Within r2SCAN+rVV10, KCeCuCl6 [C2/c, no. 15] is found to have a cell volume (Z = 4) of 1041 Å³.

Mn5P [Cmmm, no. 65] was studied in r2SCAN meta-GGA, where its cell volume equals 159.8 Å³ and its number of atoms in the cell equals 12.